Computed values

Q: What does r2SCAN+rVV10 give for a neutral vacancy on the copper sublattice (V(Cu)) in Sc3Cu4Si4 [C2/m, monoclinic] (33 atoms/cell)?
A: The DOS within ~0.4 eV of E_F is 0.286 states/eV per atom.

Task: estimate the hybrid DFT (HSE06) result for a niobium self-interstitial (Nb(i)) in B-niobium pentoxide (remark: further charges may be stable).
Answer: (+2/+1) defect level above the top of the valence band 3.41 eV and (+2/+1) defect level below the bottom of the conduction band 0.69 eV

Task: estimate the DFT (r2SCAN) result for Sr2Ag3Sn6 [P-62m].
Answer: hyperbolic spectral bandwidth Δ(ħω) 0.00 eV and mean imaginary part of the interband dielectric function from 800 to 2500 nm 46

Q: What does DFT (r2SCAN) give for ZrTi2 [Cmcm, orthorhombic]?
A: The formation energy per atom is 0.0 eV atom⁻¹.

Q: What does r2SCAN+rVV10 give for C10H10N4S [P-1, triclinic]?
A: The ΔE_hull is 248 meV per atom, the cohesive energy (E_coh) is 4.87 eV atom⁻¹ and the mass per unit volume is 1.48 g/cm³.

Q: What does r2SCAN+rVV10 give for scandium monochloride [R-3m, rhombohedral]?
A: The distance between the nearest scandium and chlorine atoms is 2.58 Å.

Task: estimate the DFT (r2SCAN) result for BaSrAuGe2Si [Fmmm, orthorhombic].
Answer: Sr quadrupolar coupling magnitude 3.47 MHz, highest ν_NQR(Sr) 0.577 MHz, V_zz at the Ge nucleus 4.56 ×10²¹ V/m², germanium electric field gradient (EFG) asymmetry parameter 0.80, Ge quadrupolar coupling magnitude 21.6 MHz and highest ν_NQR(Ge) 3.41 MHz

Q: What does DFT (r2SCAN) give for Na2S4O6·2H2O [C2, monoclinic]?
A: The bulk modulus K is 19 GPa.

Task: estimate the DFT (r2SCAN) result for Ag12GaAl6 [R-3].
Answer: reflectivity (450 nm) 68 %, reflectivity (550 nm) 72 %, reflectivity (633 nm) 74 % and reflectivity (650 nm) 75 %

Task: estimate the r2SCAN+rVV10 with HSE06 band edges result for substitutional oxygen on the selenium site (O(Se)) in cadmium selenide [P6_3mc, hexagonal] (Wyckoff 2b, x = 1/3, y = 2/3, z = 0.44, at the chemical potential limit most favourable to the defect).
Answer: E_form (E_F at midgap) 0.68 eV

Q: What does hybrid DFT (HSE06) give for substitutional sulfur on the arsenic site (S(As)) in FeSi4As4 [P1, triclinic] (on the 1a site, fractional coordinates 0.16, 0.02, 0.31)?
A: The (+1/0) defect level above the top of the valence band is 1.71 eV and the (+1/0) defect level below the bottom of the conduction band is 0.03 eV.

Q: What does hybrid DFT (HSE06) give for NaLi2Al3Sb2Te2Br2 [Pmc21]?
A: The calculated bandgap is 2.0 eV.

Task: estimate the DFT (r2SCAN) result for Na3IrO4 [Cmmm, orthorhombic].
Answer: bulk modulus K 87 GPa

Q: What does r2SCAN+rVV10 give for Y2MgSe4 spinel (T = 300 K)?
A: The heat-carrier mean free path (median) is 92 nm, the median phonon group velocity (heat-carrying modes) is 2.1 km/s and the median relaxation time τ of the heat carriers is 37 ps.

Q: What does r2SCAN+rVV10 give for Au(111) deposited on ScTaO4(010) (remark: this method failed a lab check: work of separation)?
A: The interface separation energy is 0.661 J/m^2.

Task: estimate the DFT-PBEsol result for SrMgAgSn2 [I-4m2, tetragonal].
Answer: mean atomic volume 26 Å3/atom

Task: estimate the DFT (r2SCAN) result for Mn3Ir4Ga [Pmmm].
Answer: Mn 3d contribution to N(E_F) in states per eV per Mn atom 0.42, Ir 5d contribution to N(E_F) in states per eV per Ir atom 0.56, Ga 4s contribution to N(E_F) in states per eV per Ga atom 0.016 and Ga 4p contribution to N(E_F) in states per eV per Ga atom 0.047

Task: estimate the MACE-MPA-0 (machine-learned potential) result for NaDyS2 [R-3m, rhombohedral] (-2% equibiaxial strain in (11-20)).
Answer: lowest optical phonon frequency at Γ (imaginary shown as negative) 120.2 1/cm

Q: What does DFT (r2SCAN) give for Y3Sc7Pt4 [C2/m, monoclinic]?
A: The mean Bader charge on yttrium atoms is 1.49 e, the mean Bader charge on scandium atoms is 1.12 e and the mean Bader charge on platinum atoms is -3.08 e.

Q: What does r2SCAN+rVV10 give for Ba2HfZrS6 [Fm-3m]?
A: The formation energy per atom is -2.1 eV atom⁻¹.

Q: What does DFT (r2SCAN) give for YScRhPd [F-43m, cubic]?
A: The interband ε_2 at 3 eV is 7.9 and the interband ε_2 at 5 eV is 11.

Q: What does r2SCAN+rVV10 give for TeO3(01-12) deposited on rhombohedral Ga2O3(10-11), fit 4?
A: The interface separation energy is 2.34 J/m^2, the minimum interfacial distance is 1.80 Å and the dipole potential step across the interface is 0.632 eV.

Task: estimate the rSCAN result for RbMgAs [P4/nmm].
Answer: formation energy per atom -0.8 eV atom⁻¹

Task: estimate the DFT (r2SCAN) result for LiSr2Ge3 [Pnnm, orthorhombic].
Answer: mean Bader charge on lithium atoms 0.86 e, mean Bader charge on strontium atoms 1.35 e and mean Bader charge on germanium atoms -1.19 e

Task: estimate the DFT (r2SCAN) result for CaMg2 [P63/mmc].
Answer: relative increase in electrical resistivity with temperature at 300 K 0.37 % per K, electrical resistivity at 77 K 1.7 μΩ-cm, 8 nm wire resistivity at 300 K along the best of three axes 28 μΩ-cm, current-weighted carrier mean free path ℓ (300 K) 14 nm, Drude relaxation time at 300 K 22 fs and electronic part of the thermal conductivity at 300 K derived from the electrical resistivity via the W–F law 59 W m⁻¹ K⁻¹

Task: estimate the DFT (r2SCAN) result for Y2Zn2Te [P-6m2].
Answer: mean Bader charge on yttrium atoms 1.69 e, mean Bader charge on zinc atoms -0.97 e and mean Bader charge on tellurium atoms -1.44 e

Task: estimate the Boltzmann equation in the hybrid HSE06 result for chalcopyrite cadmium tin phosphide [I-42d, tetragonal].
Answer: off-diagonal share of the lattice thermal conductivity at 300 K in an HSE06 BTE calculation 0.64 %, lattice thermal conductivity anisotropy ratio κ_max/κ_min at 300 K (BTE, HSE06) 1.05, κ_L along the lowest-κ direction at 300 K (HSE06, BTE) 19.39 W m⁻¹ K⁻¹, HSE06-BTE average phonon linewidth normalized by frequency at 300 K 0.46 % and directionally averaged HSE06 κ_L at 300 K 19.7 W m⁻¹ K⁻¹
As measured, it has a thermal conductivity of 14 W/(m K) (chalcopyrite, 300 K).

Q: What does DFT (r2SCAN) give for substitutional magnesium on the zirconium site next to an interstitial fluorine atom (Mg(Zr)–F(i)) in monoclinic zirconia (remark: Mg_Zr–F_i can rearrange into a lower defect; F_i can rearrange into a lower defect)?
A: The pair binding energy (energy released on pairing) for (Mg(Zr)–F(i))^-3 from Mg(Zr)^-2 + F(i)^-1 is 0.00 eV.

Task: estimate the DFT (r2SCAN) result for AgZn2AlS4 [I-42m, tetragonal] (T = 300 K).
Answer: heat-carrier mean free path (median) 100 nm, median phonon group velocity (heat-carrying modes) 2.2 km/s and median relaxation time τ of the heat carriers 43 ps

Task: estimate the r2SCAN+rVV10 result for SnSb2O7 [Cmmm, orthorhombic].
Answer: formation energy per atom -1.4 eV atom⁻¹

Task: estimate the DFT (r2SCAN) result for URhIn5 [P4/mmm, tetragonal].
Answer: elastic constant C11 148 GPa, elastic constant C12 45.4 GPa, elastic constant C13 54.1 GPa, elastic constant C33 146 GPa, elastic constant C44 47.4 GPa and elastic constant C66 41.4 GPa

Task: estimate the r2SCAN+rVV10 result for Ag(110) deposited on CaMnO3(100) (remark: this method failed a lab check: work of separation).
Answer: interface separation energy 1.46 J/m^2